crystal & space group & method & adsorption energy of H2O by HSE06+D4 [eV] \\
\hline
(01$\bar{1}$8) CaGe(BO$_3$)$_2$ surface & R$\bar{3}$c & the study of adsorption in HSE06+D4 (starting from r2SCAN's structures) & -0.98 \\